formula  symmetry  method  result
Mn7C  Cmcm  r2SCAN  volume of the unit cell (Z = 4) 422.7 Å³; volume per atom 13.21 Å³
WZn3O5  P3  r2SCAN  volume of the conventional unit cell 305.1 Å³; number of atoms in the cell 27
ThCuNSe  P4/nmm  r2SCAN+rVV10  unit cell volume (8 atoms) 142.5 Å³
CuVSi  Pnma  r2SCAN  volume of the conventional unit cell (Z = 4) 152.0 Å³; volume per atom 12.67 Å³
U4C2N  R-3m  r2SCAN  cell volume V (hexagonal axes) 336.0 Å³; number of formula units Z 3
BiCuBaSe3  P2_1/m  HSE06  cell volume (12 atoms) 338.8 Å³
RhCo3  Pm-3m  PBE  unit-cell volume (4 atoms) 47.92 Å³; volume per atom 11.98 Å³
CuRu2LiO6  R32  MACE-MPA-0 (machine-learned potential)  unit-cell volume (hexagonal axes) 306.5 Å³; number of atoms in the cell 30